DFT (LDA) predicts that cubic HfSrO<sub>3</sub> [Pm-3m] has a volume of the unit cell of 67.14 Å³, a number of formula units Z of 1 and a volume per atom of 13.43 Å³.
DFT-r2SCAN gives Ti<sub>36</sub>GaO<sub>18</sub> [P-3m1] a volume of the unit cell (55 atoms) of 668.8 Å³.